- orthorhombic La2SiB7 in Cmmm: DFT-r2SCAN formation energy -0.57 eV per atom
- sylvanite AgAuTe4: DFT-r2SCAN formation energy -0.09 eV per atom
- monoclinic RbMoS2 in C2/c: r2SCAN+rVV10 formation energy -0.95 eV per atom
- orthorhombic CrB2O3F2 in Cmc21: r2SCAN+rVV10 formation energy -2.63 eV per atom